Calculated properties

Hf3SiO8 [I-42m, #121], Sm on the Hf site (Sm_Hf), 2a site at (0, 0, 0) by r2SCAN with HSE06 band edges (remark: 4f levels left out) => (-/0) charge transition level above the VBM 0.96 eV, (-/0) charge transition level below the CBM 5.36 eV